Compound & Symmetry & System & Theory & Remark & Result \\
\hline
Co2Al9(001)/TiN(100) interface, fit 2 & - & - & r2SCAN+rVV10 & - & work of separation 1.81 J/m²; shortest distance across 1.90 Å; contact potential 1.62 eV \\
monoclinic C8H17B10NO & P21 & - & r2SCAN+rVV10 shifted to the HSE06 gap & - & refractive index at long wavelengths 1.73; electronic permittivity 3.00; refractive index at 589 nm 1.76; birefringence at long wavelengths 0.106; birefringence at 589 nm 0.116; Abbe number 41 \\
orthorhombic Y2NiAlSi & Imm2 & - & DFT (r2SCAN) & - & mean Bader basin volume (Y) 16.3 Å³; mean Bader basin volume (Ni) 22.1 Å³; mean Bader basin volume (Al) 16.9 Å³; mean Bader basin volume (Si) 26.9 Å³ \\
dietzeite (Ca2CrO4(IO3)2·H2O) & - & - & DFT (r2SCAN) & - & hole mass (along a) 15 m_e; hole mass (along b) 28 m_e \\
MnGa2WO8 & Cmmm & - & r2SCAN+U and HSE06 & - & highest polar longitudinal frequency 840 cm-1 \\
tetragonal Ta5Mn4Co & P4/mmm & - & DFT (LDA) & - & net moment 0.1 μB/atom \\
orthorhombic Ba2NiIrIn4 (010) & Amm2 & top layer Ba2NiIrIn4, then Ba2NiIrIn4 & DFT (r2SCAN) & - & tensile surface stress averaged over directions 0.6 N/m \\
Cs4Pb2Cl4IBr3 & Amm2 & - & rSCAN & - & reflectance at 589 nm 10.38 %; refractive index at 589 nm 1.951; extinction coefficient at 589 nm 0.000; refractive index at 193 nm 1.601 \\
orthorhombic TaV2WMo5 & Cmc21 & - & DFT (r2SCAN) & - & resistivity times mean free path along worst axis 10.8 ×10⁻¹⁶ Ω m² \\
Ti3O(0001)/K2S(111) interface & - & - & r2SCAN+rVV10 & this method failed a lab check: work of separation & work of separation 0.56 J/m² \\
orthorhombic BiTaO4 & Pnc2 & - & DFT (r2SCAN) & - & highest polar longitudinal frequency 759 cm-1 \\
L21 Co2NbAl & - & - & DFT (r2SCAN) & - & plasma frequency 3.03 eV; rms Fermi velocity 4.75 ×10⁵ m/s; resistivity times mean free path 25.9 ×10⁻¹⁶ Ω m²; spin polarisation of current 100 % \\
wurtzite MgTe & P63mc & +1.5% biaxial strain in the (0001) plane, other dimensions held & PET-OMAD-S+D3(BJ) (machine-learned potential) & - & lowest optical phonon at the zone centre (negative if imaginary) 33.49 cm⁻¹ \\
cubic Sr2RuGaO6 & Fm-3m & - & DFT (r2SCAN) & not the ground state & lowest optical phonon at the zone centre (negative if imaginary) -113.6 cm⁻¹ \\
tetragonal Ti2Se & P4/nmm & - & DFT (r2SCAN) & - & density 5.08 g/cm³; energy above competing phases 73 meV/atom; cohesive energy 4.82 eV/atom; states at Fermi level 0.61 per eV per atom \\
hexagonal Rb6CaO4 & P63mc & - & DFT (r2SCAN) & - & mean Bader basin volume (Rb) 25.9 Å³; mean Bader basin volume (Ca) 12.8 Å³; mean Bader basin volume (O) 20.5 Å³ \\
Co4Pt5Cd & P4/mmm & - & DFT-PBEsol & - & volume 14 Å³/atom \\
MgFeSn2 & Cmcm & - & DFT (r2SCAN) & - & bulk modulus 63 GPa \\
AgBiSb2Te4 & Cmmm & - & MS-PBEl & - & density of states within about 0.4 eV of the Fermi level 0.440 states/eV per atom \\
orthorhombic InAl3NSb3 & Pmm2 & - & SOGGA11 & without LO-TO splitting & top optical phonon 397 cm-1 \\
orthorhombic Hf2MnVPt4 & Cmmm & lattice fixed to that of Mo2MnVPt4 & DFT (LDA) & - & density of states within about 0.2 eV of the Fermi level 0.781 states/eV per atom; spin polarisation near the Fermi level -14.84 %; largest spin moment on one atom 2.742 μB \\
double perovskite Ca3WO6 & - & conduction-band electrons & r2SCAN+SOC & - & highest power factor over relaxation time (300 K) 9.9 ×10¹⁰ W/(m K² s); highest power factor over relaxation time (600 K) 23 ×10¹⁰ W/(m K² s); highest power factor over relaxation time (900 K) 27 ×10¹⁰ W/(m K² s) \\
monoclinic LaTh2Sb3Te (130) & Cc & - & r2SCAN+rVV10 & - & surface energy 1.1 J/m2 \\
tetragonal Sr2CaBN3 & P4/mmm & - & hybrid DFT (HSE06) & - & theoretical band gap 1.7 eV \\
Rb2MnU3O11 & R-3c & - & hybrid DFT (HSE06) & - & sizes of the largest moments within atomic spheres (Mn) 4.30 μB \\
tetragonal MgCd2ZnTe4 (110) & I-4 & top layer Te, then MgCd and, on the other side, top layer CdZnTe2, then Te & r2SCAN+rVV10 & - & mean surface energy 0.41 J/m²; mean tensile surface stress averaged over directions 0.3 N/m \\
FeAlSb & P4mm & - & r2SCAN+rVV10 & - & net moment 0.0 μB/atom \\
YAgCr2O8 & I-4 & - & DFT (r2SCAN) & - & hole mass (in the ab plane) 4.8 m_e \\
rhombohedral Sc2Zn16Ga & R3m & - & DFT (r2SCAN) & - & mean Bader charge (Sc) 1.52 e; mean Bader charge (Zn) -0.17 e; mean Bader charge (Ga) -0.31 e \\
trigonal HfTaNb & P3m1 & - & DFT-PBEsol & - & resistivity times mean free path, ρλ (mean over directions) 8.072 10⁻¹⁶ Ω m²; resistivity times mean free path, ρλ (in the basal plane) 9.796 10⁻¹⁶ Ω m²; resistivity times mean free path, ρλ (along c) 5.972 10⁻¹⁶ Ω m²; Poisson's ratio (Hill average) 0.362; longitudinal speed of sound in a polycrystal 4.088 km/s; transverse speed of sound in a polycrystal 1.899 km/s \\
orthorhombic K3HF2 & Immm & - & DFT (r2SCAN) & - & field gradient Vzz (H) 0.021 ×10²¹ V/m²; field gradient's asymmetry (H) 0.90; quadrupole coupling size (H) 0.0015 MHz; highest NQR line (H) 0.0014 MHz; field gradient Vzz (F) -0.114 ×10²¹ V/m²; field gradient's asymmetry (F) 0.98 \\
Ba3TiAl2O9 & P-3m1 & - & GAM & - & energy of formation -2.2 eV/atom \\